First-principles data

Q: What does r2SCAN+rVV10 give for monoclinic CeCs2PbSe4 (P2/m, #10)?
A: The calculated minimum vertical band gap in the presence of SOC is 0.48 eV.

Task: estimate the r2SCAN result for triclinic As2HgO7Sr (P-1, #2).
Answer: average atomic basin volume of strontium from Bader analysis 17.1 Å³, average atomic basin volume of mercury from Bader analysis 18.0 Å³, average atomic basin volume of arsenic from Bader analysis 7.7 Å³ and average atomic basin volume of oxygen from Bader analysis 14.9 Å³